Simulation summary

ReAg3Cl8 (C222, #21) was studied in r2SCAN+rVV10, where its energy above hull equals 22 meV/atom, its cohesive energy equals 3.09 eV/atom, its states at Fermi level equals 0.36 per eV per atom, its unenhanced Sommerfeld coefficient equals 10.3 mJ/(mol K²), its density equals 4.46 g/cm³ and its formation energy with spin-orbit coupling equals -0.747 eV/atom.
SnZnAuRu (F-43m, #216) was studied in PBEsol+DMFT, where its electronic heat capacity coefficient γ equals 10.084 mJ/(mol K²).